Calculated properties

RbSrCO3F (space group P-6m2) by DFT (PBEsol) -> lowest q = 0 optical phonon frequency ν_opt (minus sign if imaginary) 85.21 cm-1, coefficient of linear expansion at room temperature averaged over the three principal axes 17.62 ppm/K, in-plane (⊥ c) coefficient of linear thermal expansion at room temperature 21.61 ppm/K, linear expansion coefficient α∥c at room temperature 9.646 ppm/K, average Grüneisen parameter at room temperature 1.360, heat capacity Cp at room temperature 133.42 J/(mol K)
CdInPTe (space group R3m) by DFT (r2SCAN) -> lowest q = 0 optical phonon frequency ν_opt (minus sign if imaginary) 37.74 cm-1, coefficient of linear expansion at room temperature averaged over the three principal axes 5.802 ppm/K, average Grüneisen parameter at room temperature 0.686, heat capacity Cp at room temperature 94.68 J/(mol K), standard entropy at 298.15 K 157.80 J/(mol K)
PbSn2Se3 (space group P-3m1) by DFT (PBEsol) -> lowest q = 0 optical phonon frequency ν_opt (minus sign if imaginary) 41.60 cm-1, coefficient of linear expansion at room temperature averaged over the three principal axes 20.36 ppm/K, in-plane (⊥ c) coefficient of linear thermal expansion at room temperature 21.43 ppm/K, linear expansion coefficient α∥c at room temperature 18.23 ppm/K, average Grüneisen parameter at room temperature 2.232, heat capacity Cp at room temperature 153.18 J/(mol K)
SrMgAgBi (space group F-43m) by DFT (PBEsol) -> lowest q = 0 optical phonon frequency ν_opt (minus sign if imaginary) 58.03 cm-1, coefficient of linear expansion at room temperature averaged over the three principal axes 28.34 ppm/K, average Grüneisen parameter at room temperature 2.281, heat capacity Cp at room temperature 104.28 J/(mol K), standard entropy at 298.15 K 203.28 J/(mol K)
ordered Mg0.75Hg0.25S (space group P-43m) by DFT (r2SCAN) -> lowest q = 0 optical phonon frequency ν_opt (minus sign if imaginary) 56.12 cm-1, coefficient of linear expansion at room temperature averaged over the three principal axes 4.748 ppm/K, average Grüneisen parameter at room temperature 0.544, heat capacity Cp at room temperature 44.56 J/(mol K), standard entropy at 298.15 K 59.06 J/(mol K)
InAlB2N4 (space group Pm) by PET-OMAD-S (machine-learned potential) -> lowest q = 0 optical phonon frequency ν_opt (minus sign if imaginary) 146.8 cm-1, coefficient of linear expansion at room temperature averaged over the three principal axes 4.690 ppm/K, average Grüneisen parameter at room temperature 1.224, heat capacity Cp at room temperature 116.08 J/(mol K), standard entropy at 298.15 K 85.12 J/(mol K)
Ti2NbAl5 (space group Pmmm) by DFT (PBEsol) -> lowest q = 0 optical phonon frequency ν_opt (minus sign if imaginary) 160.7 cm-1, coefficient of linear expansion at room temperature averaged over the three principal axes 9.433 ppm/K, average Grüneisen parameter at room temperature 1.490, heat capacity Cp at room temperature 181.04 J/(mol K), standard entropy at 298.15 K 189.04 J/(mol K)
ordered Sc0.5Al0.5N (space group C2/m) by DFT (r2SCAN) -> lowest q = 0 optical phonon frequency ν_opt (minus sign if imaginary) 207.2 cm-1, coefficient of linear expansion at room temperature averaged over the three principal axes 6.204 ppm/K, average Grüneisen parameter at room temperature 1.395, heat capacity Cp at room temperature 34.74 J/(mol K), standard entropy at 298.15 K 26.34 J/(mol K)
PdCo3Si4 (space group R3) by DFT (r2SCAN) -> lowest q = 0 optical phonon frequency ν_opt (minus sign if imaginary) 141.5 cm-1, coefficient of linear expansion at room temperature averaged over the three principal axes 10.10 ppm/K, average Grüneisen parameter at room temperature 2.113, heat capacity Cp at room temperature 179.52 J/(mol K), standard entropy at 298.15 K 187.68 J/(mol K)
Zr2N2O (space group I4/mmm) by DFT (PBEsol) -> lowest q = 0 optical phonon frequency ν_opt (minus sign if imaginary) 164.4 cm-1, mean high-frequency relative permittivity 5.914, heat capacity Cp at room temperature 93.30 J/(mol K), standard entropy at 298.15 K 94.45 J/(mol K), orientationally averaged refractive index in the long-wavelength limit 2.432
ordered CGe0.5Si3.5 (space group Imm2) by DFT (PBEsol) -> lowest q = 0 optical phonon frequency ν_opt (minus sign if imaginary) 93.38 cm-1, coefficient of linear expansion at room temperature averaged over the three principal axes 1.738 ppm/K, average Grüneisen parameter at room temperature 0.307, heat capacity Cp at room temperature 95.25 J/(mol K), standard entropy at 298.15 K 93.80 J/(mol K)
Sc4P3Se (space group Pm-3m) by DFT (r2SCAN) -> lowest q = 0 optical phonon frequency ν_opt (minus sign if imaginary) 121.4 cm-1, coefficient of linear expansion at room temperature averaged over the three principal axes 10.09 ppm/K, average Grüneisen parameter at room temperature 1.568, heat capacity Cp at room temperature 183.44 J/(mol K), standard entropy at 298.15 K 201.92 J/(mol K)